First-principles data

[r2SCAN] CuSrLiF6 in P312: ΔHf = -2.90 eV/atom
[PET-OMat-S (machine-learned potential)] Zn2CdMgTe4 in P-4m2: ΔHf = -0.56 eV/atom
[r2SCAN+SOC] Zn2Rh4TiMg in P4/mmm, Rh_Mg^× defect, pure-element reservoirs, 32-atom supercell (remark: doubtful: it includes the strain energy of another functional's geometry): formation energy E_f = 1.80 eV
[r2SCAN] Ga2IrTi5 in I4/mmm: Ga 4p electron count per atom (filled states) = 2.6, gallium 4p band centre (filled states only, Fermi level at zero) = -3.00 eV
[r2SCAN+rVV10] hexagonal NbAu2(10-10)/SnSe(100) [Pnma] interface (remark: this method failed a lab check: work of separation): work per unit area to separate the interface into two free surfaces = 2.24 J/m2
[r2SCANh] cubic GeTe in Fm-3m: calculated direct gap Eg^dir = 0.41 eV
[r2SCAN] CuPtYSi2 in I-4m2: interband part of Im ε(ω) at a photon energy of 0.5 eV = 26, interband part of Im ε(ω) at a photon energy of 0.75 eV = 27, interband part of Im ε(ω) at a photon energy of 1 eV = 33, interband part of Im ε(ω) at a photon energy of 1.25 eV = 21, interband part of Im ε(ω) at a photon energy of 1.5 eV = 13, interband part of Im ε(ω) at a photon energy of 2 eV = 13
[r2SCAN] ordered Hf0.875Ti0.125C in C2/m: electronic density of states near the Fermi level (within about 0.4 eV) = 0.129 states/eV per atom
[r2SCAN+rVV10] indium monosulfide in C2/m: mean In on-site force constant = 122 N/m, mean S on-site force constant = 114 N/m
[r2SCAN+rVV10] CaNa2Si4 in R-3m: calculated VBM–CBM gap = 0.00 eV
[r2SCAN+rVV10] 2H-niobium diselenide (remark: the magnetic order is undecided): magnetization M = 0.29 μ_B/atom
[r2SCAN] Au4AgSb in Cmmm: lightness (L*) = 86, CIELAB a* (+ red, − green) = -2, CIE 1976 b* coordinate = 4, chroma C* = 5
[r2SCAN] Sc2Pd7Au3 in Fmmm: mean Sc Bader volume = 10.0 Å3, mean Pd Bader volume = 16.9 Å3, mean Au Bader volume = 18.6 Å3
[r2SCAN] MnAs4 in C2/m: Drude plasma frequency = 2.56 eV, RMS Fermi velocity = 3.85 ×10⁵ m/s, product of electrical resistivity ρ and carrier mean free path λ = 33.0 ×10⁻¹⁶ Ω m², minimum plasma frequency = 1.17 eV, largest principal plasma frequency = 3.42 eV, product of bulk resistivity and mean free path (ρ0λ) along the optimal axis = 19.0 ×10⁻¹⁶ Ω m²
[r2SCAN] barium borophosphate in P3121, V_P^× defect, P-rich conditions: defect formation energy without geometry optimisation = 16.24 eV, net magnetic moment change Δμ = 1 Bohr magnetons
[r2SCAN] GaZnEr in P63mc: unscreened plasma energy ħω_pl = 2.6 eV, rms Fermi velocity = 0.68 ×10⁶ m/s, logarithmic average phonon frequency ω_log = 15 meV, ħω̄_2 = 18 meV, λ⟨ω²⟩ = 30 meV², λ-weighted median phonon energy = 16 meV